Computed values

Task: estimate the r2SCAN+rVV10 result for non-crystalline As0.05Se0.1S0.85 (remark: a learned potential made the glass; this method failed its lab check; its conductivities tend to be low).
Answer: vibrational thermal conductivity at 100 K in the Allen–Feldman model 0.128 W/(m K), vibrational thermal conductivity at 150 K in the Allen–Feldman model 0.136 W/(m K), vibrational thermal conductivity at 200 K in the Allen–Feldman model 0.139 W/(m K), vibrational thermal conductivity at 250 K in the Allen–Feldman model 0.141 W/(m K), vibrational thermal conductivity at 400 K in the Allen–Feldman model 0.143 W/(m K) and vibrational thermal conductivity at 500 K in the Allen–Feldman model 0.144 W/(m K)

Task: estimate the r2SCAN+rVV10 result for amorphous Ge37Sb14Te39Se10 (remark: a learned potential made the glass; this method failed its lab check; its conductivities tend to be low).
Answer: vibrational thermal conductivity at 100 K in the Allen–Feldman model 0.164 W/(m K), vibrational thermal conductivity at 150 K in the Allen–Feldman model 0.172 W/(m K), vibrational thermal conductivity at 200 K in the Allen–Feldman model 0.175 W/(m K), vibrational thermal conductivity at 250 K in the Allen–Feldman model 0.176 W/(m K), vibrational thermal conductivity at 400 K in the Allen–Feldman model 0.178 W/(m K) and vibrational thermal conductivity at 500 K in the Allen–Feldman model 0.178 W/(m K)

Task: estimate the r2SCAN+rVV10 result for amorphous LiNbO3 (remark: a learned potential made the glass; this method failed its lab check; its conductivities tend to be low).
Answer: vibrational thermal conductivity at 100 K in the Allen–Feldman model 0.395 W/(m K), vibrational thermal conductivity at 150 K in the Allen–Feldman model 0.558 W/(m K), vibrational thermal conductivity at 200 K in the Allen–Feldman model 0.673 W/(m K), vibrational thermal conductivity at 250 K in the Allen–Feldman model 0.755 W/(m K), vibrational thermal conductivity at 400 K in the Allen–Feldman model 0.889 W/(m K) and vibrational thermal conductivity at 500 K in the Allen–Feldman model 0.932 W/(m K)

Q: What does r2SCAN+rVV10 give for non-crystalline B0.6N0.3C0.1 (2.279 g/cm3) (remark: a learned potential made the glass; this method failed its lab check; its conductivities tend to be low)?
A: The vibrational thermal conductivity at 100 K in the Allen–Feldman model is 0.421 W/(m K), the vibrational thermal conductivity at 150 K in the Allen–Feldman model is 0.746 W/(m K), the vibrational thermal conductivity at 200 K in the Allen–Feldman model is 1.06 W/(m K), the vibrational thermal conductivity at 250 K in the Allen–Feldman model is 1.34 W/(m K), the vibrational thermal conductivity at 400 K in the Allen–Feldman model is 1.90 W/(m K) and the vibrational thermal conductivity at 500 K in the Allen–Feldman model is 2.12 W/(m K).